| crystal | space group | method | result |
|---|---|---|---|
| Al5P2As3 | Imm2 | GGA-PBEsol | unit cell volume 436.9 Å³; number of atoms in the cell 20; volume per atom 21.85 Å³ |
| Sc4Sb3 | I-43d | r²SCAN | unit-cell volume 662.2 Å³; number of atoms in the cell 28; volume per atom 23.65 Å³ |
| NaScPt₂Cd₄ | P4/mmm | r²SCAN | unit cell volume (8 atoms) 148.1 Å³; volume per atom 18.51 Å³ |
| B2 ZrRu | - | GGA-PBEsol | unit-cell volume (Z = 1) 33.79 Å³; volume per atom 16.89 Å³ |
| ordered Hf₀.₅Ti₀.₅O₂ | Pmc2₁ | PBE+U | cell volume 228.9 Å³; number of atoms in the cell 12; volume per atom 19.07 Å³ |
| GaBNP | P3m1 | MACE-MPA-0 (machine-learned potential) | conventional cell volume 48.67 Å³; number of atoms in the cell 4; volume per atom 12.17 Å³ |
| TiCl4 | P21/c | r2SCAN+D4 | conventional cell volume (Z = 4) 596.0 Å³; volume per atom 29.80 Å³ |
| CaLa2Zn3 | P4/mmm | HSE | volume of the conventional unit cell (Z = 1) 160.1 Å³ |
| In₂Al₂SiO₈ | C2/m | GGA-PBE | volume of the conventional unit cell 293.3 Å³; number of formula units Z 2; volume per atom 11.28 Å³ |
| SnSiGe2C4 | I212121 | GGA-PBEsol | unit cell volume 395.6 Å³; number of formula units Z 4 |
| NiAuSn₈ | C222 | DFT-LDA | volume of the unit cell (20 atoms) 457.3 Å³; volume per atom 22.87 Å³ |
| KInGeTe4 | I222 | r2SCAN+rVV10 | conventional cell volume 514.2 Å³; number of atoms in the cell 14 |
| YIn₄N₅ | I4/m | GGA-PBEsol | conventional cell volume 258.8 Å³; number of formula units Z 2; volume per atom 12.94 Å³ |
| SrZrN2 | R-3m | GGA-PBE | unit cell volume (hexagonal axes, Z = 3) 176.4 Å³ |
| La₆HfSc₂ | Immm | r²SCAN | unit cell volume 575.9 Å³; number of atoms in the cell 18 |
| TiWCN | Cm | PET-MAD-S 1.6 (machine-learned potential) | volume of the unit cell (Z = 6) 243.1 Å³ |
| Ru₆BSi₂ | P-62m | SevenNet-0 (machine-learned potential) | unit cell volume 112.7 Å³; number of atoms in the cell 9 |
| SrCaNi₂Al₆ | Amm2 | HSE | volume of the unit cell (20 atoms) 381.9 Å³ |
| NaLiV₂S₄ | P-3m1 | r²SCAN | unit cell volume 123.1 Å³; number of formula units Z 1 |
| Cd₅SSe₂Te₂ | R3m | r²SCAN | unit cell volume (hexagonal axes, 30 atoms) 732.8 Å³; volume per atom 24.43 Å³ |
| Zr4Co4AlIn | C2/m | GGA-PBEsol | unit cell volume (20 atoms) 321.3 Å³ |
| TaRu7 | P-6m2 | BEEF-vdW | unit-cell volume 115.4 Å³; number of formula units Z 1 |
| rhombohedral BiAlO3 | R3c | MACE-MPA-0 (machine-learned potential) | volume of the unit cell (hexagonal axes) 348.5 Å³; number of formula units Z 6; volume per atom 11.62 Å³ |
| cubic LaH₃ | - | GGA-PBE | unit cell volume (16 atoms) 172.8 Å³ |
| YSeS | P1 | SevenNet-0+D3(BJ) (machine-learned potential) | volume of the conventional unit cell 146.0 Å³; number of atoms in the cell 6 |
| Rh6CoPt2 | C2/m | r²SCAN | unit cell volume 249.8 Å³; number of formula units Z 2 |
| CsScMoWO₈ | P3m1 | GGA-PBE | cell volume V (Z = 1) 253.1 Å³ |
| CoCuAl12 | Cmmm | r²SCAN | conventional cell volume (Z = 2) 415.0 Å³ |
| BaFe2PAs | I4mm | MS-PBEl | unit-cell volume 185.9 Å³; number of formula units Z 2; volume per atom 18.59 Å³ |
| TiNbO4 | Imm2 | GGA-PBE | cell volume V (12 atoms) 221.6 Å³ |
| Sr₃Al₂O₆ | I4/mmm | r²SCAN | volume of the conventional unit cell (Z = 2) 283.6 Å³ |
| CoPS₃ | C2/m | BEEF-vdW | cell volume V (Z = 4) 385.8 Å³ |